Within PBEsol+SOC, orthorhombic NiCuAuZn (#47) is found to have a TCR at room temperature of 0.36 % per K, a 77 K resistivity of 1.1 micro-ohm cm, a 8 nm wire resistivity at room temperature along the best of three axes of 18 micro-ohm cm, a current-weighted carrier mean free path ℓ (300 K) of 25 nm, a Drude relaxation time at room temperature of 32 fs and a κ_el at room temperature from the Wiedemann–Franz relation of 120 W m-1 K-1.
C15 YIr2 was studied in PBEsol+SOC, where its TCR at room temperature equals 0.35 % per K, its 77 K resistivity equals 29 micro-ohm cm, its 8 nm wire resistivity at room temperature along the best of three axes equals 210 micro-ohm cm, its current-weighted carrier mean free path ℓ (300 K) equals 3.2 nm, its Drude relaxation time at room temperature equals 8.0 fs and its κ_el at room temperature from the Wiedemann–Franz relation equals 4.8 W m-1 K-1.
Within r2SCAN, hexagonal La7Pd3 (#186) is found to have a TCR at room temperature of 0.34 % per K, a 77 K resistivity of 71 micro-ohm cm, a 8 nm wire resistivity at room temperature along the best of three axes of 240 micro-ohm cm, a current-weighted carrier mean free path ℓ (300 K) of 1.1 nm, a Drude relaxation time at room temperature of 4.6 fs and a κ_el at room temperature from the Wiedemann–Franz relation of 2.4 W m-1 K-1.
Within r2SCAN, tetragonal Ti5Ru4Zn (#123) is found to have a TCR at room temperature of 0.39 % per K, a 77 K resistivity of 1.7 micro-ohm cm, a 8 nm wire resistivity at room temperature along the best of three axes of 45 micro-ohm cm, a current-weighted carrier mean free path ℓ (300 K) of 24 nm, a Drude relaxation time at room temperature of 41 fs and a κ_el at room temperature from the Wiedemann–Franz relation of 45 W m-1 K-1.
Within PBEsol+SOC, MgCu4Sn (F-43m) is found to have a TCR at room temperature of 0.35 % per K, a 77 K resistivity of 1.7 micro-ohm cm, a 8 nm wire resistivity at room temperature along the best of three axes of 36 micro-ohm cm, a current-weighted carrier mean free path ℓ (300 K) of 25 nm, a Drude relaxation time at room temperature of 28 fs and a κ_el at room temperature from the Wiedemann–Franz relation of 79 W m-1 K-1.
Within r2SCAN, rhombohedral Ti3O2 (#167) is found to have a TCR at room temperature of 0.42 % per K, a 77 K resistivity of 6.4 micro-ohm cm, a 8 nm wire resistivity at room temperature along the best of three axes of 89 micro-ohm cm, a current-weighted carrier mean free path ℓ (300 K) of 5.8 nm, a Drude relaxation time at room temperature of 22 fs and a κ_el at room temperature from the Wiedemann–Franz relation of 10 W m-1 K-1.
Within r2SCAN, hexagonal NbP (niobium monophosphide) (#187) is found to have a TCR at room temperature of 0.42 % per K, a 77 K resistivity of 1.8 micro-ohm cm, a 8 nm wire resistivity at room temperature along the best of three axes of 36 micro-ohm cm, a current-weighted carrier mean free path ℓ (300 K) of 20 nm, a Drude relaxation time at room temperature of 44 fs and a κ_el at room temperature from the Wiedemann–Franz relation of 32 W m-1 K-1.
trigonal Zr3CN2 (#164) was studied in r2SCAN, where its TCR at room temperature equals 0.45 % per K, its 77 K resistivity equals 1.2 micro-ohm cm, its 8 nm wire resistivity at room temperature along the best of three axes equals 27 micro-ohm cm, its current-weighted carrier mean free path ℓ (300 K) equals 6.0 nm, its Drude relaxation time at room temperature equals 6.1 fs and its κ_el at room temperature from the Wiedemann–Franz relation equals 47 W m-1 K-1.
rhombohedral Hf2V3Ir (#166) was studied in PBEsol+SOC, where its TCR at room temperature equals 0.38 % per K, its 77 K resistivity equals 2.7 micro-ohm cm, its 8 nm wire resistivity at room temperature along the best of three axes equals 37 micro-ohm cm, its current-weighted carrier mean free path ℓ (300 K) equals 9.1 nm, its Drude relaxation time at room temperature equals 21 fs and its κ_el at room temperature from the Wiedemann–Franz relation equals 31 W m-1 K-1.
L12 Pt3Zn (Pm-3m) was studied in PBEsol+SOC, where its TCR at room temperature equals 0.35 % per K, its 77 K resistivity equals 4.9 micro-ohm cm, its 8 nm wire resistivity at room temperature along the best of three axes equals 34 micro-ohm cm, its current-weighted carrier mean free path ℓ (300 K) equals 3.5 nm, its Drude relaxation time at room temperature equals 7.2 fs and its κ_el at room temperature from the Wiedemann–Franz relation equals 29 W m-1 K-1.
Within r2SCAN, orthorhombic NdNiC2 (#38) is found to have a TCR at room temperature of 0.43 % per K, a 77 K resistivity of 6.9 micro-ohm cm, a 8 nm wire resistivity at room temperature along the best of three axes of 51 micro-ohm cm, a current-weighted carrier mean free path ℓ (300 K) of 3.6 nm, a Drude relaxation time at room temperature of 7.6 fs and a κ_el at room temperature from the Wiedemann–Franz relation of 11 W m-1 K-1.
Within r2SCAN, tetragonal Nb2AuSn (#139) is found to have a TCR at room temperature of 0.36 % per K, a 77 K resistivity of 2.0 micro-ohm cm, a 8 nm wire resistivity at room temperature along the best of three axes of 28 micro-ohm cm, a current-weighted carrier mean free path ℓ (300 K) of 14 nm, a Drude relaxation time at room temperature of 18 fs and a κ_el at room temperature from the Wiedemann–Franz relation of 58 W m-1 K-1.
Y5RuCu4 (P4/mmm) was studied in r2SCAN, where its TCR at room temperature equals 0.35 % per K, its 77 K resistivity equals 5.2 micro-ohm cm, its 8 nm wire resistivity at room temperature along the best of three axes equals 35 micro-ohm cm, its current-weighted carrier mean free path ℓ (300 K) equals 5.7 nm, its Drude relaxation time at room temperature equals 9.9 fs and its κ_el at room temperature from the Wiedemann–Franz relation equals 28 W m-1 K-1.
Within r2SCAN, tetragonal Mg2AgAu4Zn (#123) is found to have a TCR at room temperature of 0.34 % per K, a 77 K resistivity of 1.5 micro-ohm cm, a 8 nm wire resistivity at room temperature along the best of three axes of 18 micro-ohm cm, a current-weighted carrier mean free path ℓ (300 K) of 15 nm, a Drude relaxation time at room temperature of 11 fs and a κ_el at room temperature from the Wiedemann–Franz relation of 100 W m-1 K-1.
orthorhombic Ca2In (#62) was studied in r2SCAN, where its TCR at room temperature equals 0.34 % per K, its 77 K resistivity equals 23 micro-ohm cm, its 8 nm wire resistivity at room temperature along the best of three axes equals 130 micro-ohm cm, its current-weighted carrier mean free path ℓ (300 K) equals 4.4 nm, its Drude relaxation time at room temperature equals 13 fs and its κ_el at room temperature from the Wiedemann–Franz relation equals 6.6 W m-1 K-1.
tetragonal Pd5SnSi (#123) was studied in r2SCAN, where its TCR at room temperature equals 0.35 % per K, its 77 K resistivity equals 2.4 micro-ohm cm, its 8 nm wire resistivity at room temperature along the best of three axes equals 47 micro-ohm cm, its current-weighted carrier mean free path ℓ (300 K) equals 24 nm, its Drude relaxation time at room temperature equals 31 fs and its κ_el at room temperature from the Wiedemann–Franz relation equals 58 W m-1 K-1.
L12 TiPt3 (Pm-3m) was studied in r2SCAN, where its TCR at room temperature equals 0.36 % per K, its 77 K resistivity equals 2.4 micro-ohm cm, its 8 nm wire resistivity at room temperature along the best of three axes equals 50 micro-ohm cm, its current-weighted carrier mean free path ℓ (300 K) equals 46 nm, its Drude relaxation time at room temperature equals 52 fs and its κ_el at room temperature from the Wiedemann–Franz relation equals 51 W m-1 K-1.
Within r2SCAN, hexagonal Sc5Ge3S (#193) is found to have a TCR at room temperature of 0.37 % per K, a 77 K resistivity of 14 micro-ohm cm, a 8 nm wire resistivity at room temperature along the best of three axes of 120 micro-ohm cm, a current-weighted carrier mean free path ℓ (300 K) of 3.6 nm, a Drude relaxation time at room temperature of 15 fs and a κ_el at room temperature from the Wiedemann–Franz relation of 6.9 W m-1 K-1.
Within PBEsol+SOC, CaSn3 (Pm-3m) is found to have a TCR at room temperature of 0.34 % per K, a 77 K resistivity of 4.7 micro-ohm cm, a 8 nm wire resistivity at room temperature along the best of three axes of 45 micro-ohm cm, a current-weighted carrier mean free path ℓ (300 K) of 10 nm, a Drude relaxation time at room temperature of 9.7 fs and a κ_el at room temperature from the Wiedemann–Franz relation of 33 W m-1 K-1.
Within r2SCAN, orthorhombic TbSnGe (#63) is found to have a TCR at room temperature of 0.35 % per K, a 77 K resistivity of 3.7 micro-ohm cm, a 8 nm wire resistivity at room temperature along the best of three axes of 23 micro-ohm cm, a current-weighted carrier mean free path ℓ (300 K) of 8.3 nm, a Drude relaxation time at room temperature of 9.2 fs and a κ_el at room temperature from the Wiedemann–Franz relation of 38 W m-1 K-1.